MgAl2TiO6 (R3, no. 146), interstitial H (H_{i}) by hybrid DFT (HSE06) => transition level above valence band (+1/-1) 4.28 eV, transition level below conduction band (+1/-1) 0.96 eV
Cu2ZnSnS4 (I-4), Mg on Cu's site, site 2c at 0 0.5 0.25 by hybrid DFT (HSE06) (remark: further charges may be stable) => transition level above valence band (+1/0) 1.29 eV, transition level below conduction band (+1/0) 0.02 eV
Al2CS (P-4m2, no. 115), N-on-C substitution (N_{C}) by r2SCAN with HSE06 band edges => transition level above valence band (+1/0) 1.15 eV, transition level below conduction band (+1/0) 0.04 eV
CuMg2GaSe4 (I-42m, no. 121), vacancy on the Mg sublattice (V_{Mg}) by r2SCAN with HSE06 band edges (remark: further charges may be stable) => transition level above valence band (-1/-2) 1.27 eV, transition level below conduction band (-1/-2) 0.95 eV
ZnGa2GeN4 (I-42m, no. 121), vacancy on the Zn sublattice (V_{Zn}) by r2SCAN with HSE06 band edges => transition level above valence band (-1/-2) 1.55 eV, transition level below conduction band (-1/-2) 1.44 eV
calcium ferrite-type MgAl2O4 (Pnma), Mg vacancy by r2SCAN with HSE06 band edges (remark: further charges may be stable) => transition level above valence band (+2/0) 0.85 eV, transition level below conduction band (+2/0) 6.29 eV, transition level above valence band (-1/-2) 1.79 eV, transition level below conduction band (-1/-2) 5.34 eV
columbite-type MgV2O6, F-on-O substitution (F_{O}), 8d: 0.1, 0.4, 0.05 by hybrid DFT (HSE06) (remark: further charges may be stable) => transition level above valence band (+1/0) 2.24 eV, transition level below conduction band (+1/0) 1.32 eV
amorphous HfSiO4, interstitial Pt, mean over sites by hybrid DFT (HSE06) (remark: this method failed its lab check; a learned potential made the glass) => transition level above valence band (0/-1) 4.56 eV, transition level below conduction band (0/-1) 1.38 eV, transition level above valence band (+2/0) 2.46 eV, transition level below conduction band (+2/0) 3.48 eV
BaLaAuTeSe2 (Cmcm, no. 63), N-on-Se substitution (N_{Se}) by r2SCAN+rVV10 with HSE06 band edges (remark: further charges may be stable) => transition level above valence band (0/-1) 0.21 eV, transition level below conduction band (0/-1) 1.55 eV
C2H10N2O6P2Zn2 (P21/c), F on O's site, site 4e at 0.43 0.73 0.2 by hybrid DFT (HSE06) => transition level above valence band (+1/-1) 4.21 eV, transition level below conduction band (+1/-1) 2.88 eV
CuInGeSe4 (I-4, no. 82), Sn-on-In substitution (Sn_{In}) by hybrid DFT (HSE06) => transition level above valence band (+1/0) 1.39 eV, transition level below conduction band (+1/0) 0.35 eV, transition level above valence band (0/-1) 1.51 eV, transition level below conduction band (0/-1) 0.23 eV
rutile SnO2 (P42/mnm), N on O's site next to Nb on Sn's site by PBE0 (remark: N_O–Nb_Sn(+6) may not be converged; the host may rearrange around N_O–Nb_Sn(+6)) => transition level above valence band (+6/+1) 1.04 eV
BN (F-43m), Be on B's site by DD-RSH-CAM (remark: further charges may be stable) => transition level above valence band (0/-1) 0.67 eV, transition level below conduction band (0/-1) 5.89 eV [experimental value: BN (cubic (zincblende), F-43m): defect level above the valence band 0.23 eV (single crystal, for Be, acceptor, activation energy from electrical properties); BN (zinc blende, F-43m): defect level above the valence band 0.3 eV (for Be, acceptor, activation energy, electrical measurements)]
2H-SnS2 (P-3m1), Ga on Sn's site by r2SCAN+rVV10 with HSE06 band edges => transition level above valence band (+3/+2) 0.61 eV, transition level below conduction band (+3/+2) 1.71 eV
Cd5TeS4 (I-4m2, no. 119), F-on-Te substitution (F_{Te}) by r2SCAN+rVV10 with HSE06 band edges (remark: further charges may be stable) => transition level above valence band (+1/-1) 1.00 eV, transition level below conduction band (+1/-1) 0.38 eV
Be2Sn2As3P (C2, no. 5), Sn-on-Be antisite (Sn_{Be}) by r2SCAN with HSE06 band edges (remark: further charges may be stable) => transition level above valence band (+2/0) 1.19 eV, transition level below conduction band (+2/0) 0.18 eV
ScWN3 (R3c, no. 161), C-on-N substitution (C_{N}) by hybrid DFT (HSE06) (remark: further charges may be stable) => transition level above valence band (+3/-1) 1.84 eV, transition level below conduction band (+3/-1) 0.60 eV
Ca2ZrO4 (Pbam, no. 55), interstitial H (H_{i}) by hybrid DFT (HSE06) => transition level above valence band (+1/-1) 3.64 eV, transition level below conduction band (+1/-1) 1.83 eV
Er2HfS5 (Pnma), Er on Hf's site by hybrid DFT (HSE06) (remark: further charges may be stable; 4f levels left out) => transition level above valence band (+1/-1) 0.05 eV, transition level below conduction band (+1/-1) 2.03 eV
BaYAgTe3 (Cmcm, no. 63), Co-on-Y substitution (Co_{Y}) by r2SCAN+rVV10 with HSE06 band edges (remark: further charges may be stable) => transition level above valence band (-1/-2) 1.00 eV, transition level below conduction band (-1/-2) 0.36 eV
Sc2O2S (P63/mmc), interstitial H by DD-RSH-CAM => transition level above valence band (+1/-1) 2.21 eV, transition level below conduction band (+1/-1) 1.60 eV
Ba3Sr3Sb2N2 (P6_3/mmc, no. 194), K-on-Ba substitution (K_{Ba}) by hybrid DFT (HSE06) => transition level above valence band (0/-1) 0.00 eV, transition level below conduction band (0/-1) 1.34 eV
Ti3SnO8 (Immm), Ti vacancy, site 2a at 0 0 0 by hybrid DFT (HSE06) (remark: By its imaginary polar vibration the perfect crystal would distort at 0 K, and these numbers are for the undistorted form) => transition level above valence band (-1/-4) 1.18 eV, transition level below conduction band (-1/-4) 2.20 eV
CdZnGe2P4 (I-4, no. 82), In-on-Cd substitution (In_{Cd}) by hybrid DFT (HSE06) => transition level above valence band (+1/0) 1.82 eV, transition level below conduction band (+1/0) 0.02 eV